Simulation summary

| formula | symmetry | case | method | result |
|---|---|---|---|---|
| RbNaPtC2 | #156 | - | PET-MAD-S 1.6 (machine-learned potential) | enthalpy of formation -0.12 eV per atom |
| Rb2UPu2Se6 | C2/m | - | r2SCAN+rVV10 | Nv at room temperature 1.6e+20 per cm³; energy separation to the next valence band of the same spin 0.26 eV; energy separation between the spin-up and spin-down valence-band maxima 1.55 eV |
| Tl2Cu2US4 | #12 | - | DFT (r2SCAN) | conduction-band effective mass 3.20 mₑ |
| MgAg2SnTe4 | #121 | - | DFT-PBEsol | enthalpy of formation -0.26 eV per atom |
| LaV3O9 | #11 | - | DFT (r2SCAN) | stiffness coefficient c11 90.3 GPa; stiffness coefficient c12 53.3 GPa; stiffness coefficient c13 55.1 GPa; stiffness coefficient c22 173 GPa; stiffness coefficient c23 82.9 GPa; stiffness coefficient c33 142 GPa |
| Ag2CuPuCl8 | #2 | - | r2SCAN+U+rVV10 | centroid of the occupied Pu 5f PDOS (E_VBM = 0) -1.64 eV; Cl 3p electron count per atom (filled states) 5.4; centroid of the occupied Cl 3p PDOS (E_VBM = 0) -2.74 eV |
| K4AmO4 | #12 | - | DFT (r2SCAN) | opposite-spin valence band edge below the VBM 1.86 eV; conduction band edge splitting ΔEc between spin channels 0.03 eV |
| Cd2ZnSe3 | #44 | electron carriers | r2SCAN with spin–orbit coupling | maximum S²σ/τ at room temperature 1.3 ×10¹⁰ W/(m K² s); maximum S²σ/τ at 600 K 3.5 ×10¹⁰ W/(m K² s); maximum S²σ/τ at 900 K 6.3 ×10¹⁰ W/(m K² s) |